Q: What does DFT-PBEsol give for Hf₂TiCN in R3m?
A: The resistivity times mean free path, ρλ (along c) is 14.55 10⁻¹⁶ Ω m².

Task: estimate the DFT (r2SCAN) result for LiPdH in P4/mmm.
Answer: resistivity times mean free path, ρλ (along c) 14.57 10⁻¹⁶ Ω m²

Task: estimate the DFT-PBEsol result for InAl5 in P4/mmm.
Answer: resistivity times mean free path, ρλ (along c) 6.182 10⁻¹⁶ Ω m²

Q: What does DFT (r2SCAN) give for Ti₅Zn in P4/mmm?
A: The resistivity times mean free path, ρλ (along c) is 17.16 10⁻¹⁶ Ω m².

Q: What does DFT (r2SCAN) give for ZrMo₃Ge₂ in I4mm?
A: The resistivity times mean free path, ρλ (along c) is 75.00 10⁻¹⁶ Ω m².

Task: estimate the DFT (r2SCAN) result for ScAu2AgGa2 in P-3m1.
Answer: resistivity times mean free path, ρλ (along c) 10.30 10⁻¹⁶ Ω m²

Q: What does DFT-PBEsol give for ScNb2Ru3 in P4/mmm?
A: The resistivity times mean free path, ρλ (along c) is 29.28 10⁻¹⁶ Ω m², the Poisson's ratio (Hill average) is 0.346, the longitudinal speed of sound in a polycrystal is 5.746 km/s, the transverse speed of sound in a polycrystal is 2.790 km/s and the elastic Debye temperature is 373.5 K.

Q: What does DFT-PBEsol give for Ru₅Al in P6̄2m (keeping the Cu₅Al lattice)?
A: The resistivity times mean free path, ρλ (along c) is 7.634 10⁻¹⁶ Ω m².

Q: What does DFT (r2SCAN) give for La₂Ni₂I in P6̄m2?
A: The resistivity times mean free path, ρλ (along c) is 56.50 10⁻¹⁶ Ω m².

Q: What does DFT (r2SCAN) give for CaGa₂Si₂ in P3̄m1 (remark: doubtful: two programs disagree under PBEsol)?
A: The resistivity times mean free path, ρλ (along c) is 52.19 10⁻¹⁶ Ω m².